F-43m GaAs(110) on Pnnm RuSb2(010), fit 2 was studied in r2SCAN+rVV10, where its separation work equals 0.815 J m-2, its minimum distance across the interface d_min equals 2.53 Å and its interface dipole barrier equals 0.0758 eV. Within r2SCAN+rVV10, Fe(110) deposited on Sn(110) is found to have a separation work of 2.52 J m-2, a minimum distance across the interface d_min of 2.55 Å and a contact potential of 0.31 eV.